Simulation summary

When FeGaGe [F-43m] is calculated with HISS, the unit-cell volume (Z = 4) is 174.0 Å³ and the volume per atom is 14.50 Å³.